Computed values

When Zn3CdS3Te in Cm, no. 8 (+3% strain applied along the [100] axis) is calculated with HSE, the longest distance from Te to its first shell of neighbours is 2.727 Å and the mean transverse strain is -0.920 %.